DFT results

1. P63/mmc MoSe2(0001) on Pm-3m CsAu(110): r²SCAN+rVV10 with HSE06 band edges valence band lineup (film measured from the substrate) -1.05 eV, conduction band lineup (film measured from the substrate) -0.716 eV
2. cubic NiO (100) on top of tetragonal AcOBr (001): r²SCAN+rVV10 with HSE06 band edges valence band lineup (film measured from the substrate) 1.99 eV, conduction band lineup (film measured from the substrate) 1.44 eV
3. cubic ScF3 (110) on top of rhombohedral RbTmS2 (10-14): r²SCAN+rVV10 with HSE06 band edges (remark: 4f levels left out) valence band lineup (film measured from the substrate) -4.72 eV, conduction band lineup (film measured from the substrate) 0.891 eV
4. F-43m CdS(110) on F-43m TiNiSn(110): r²SCAN+rVV10 with HSE06 band edges valence band lineup (film measured from the substrate) -1.51 eV, conduction band lineup (film measured from the substrate) 0.00337 eV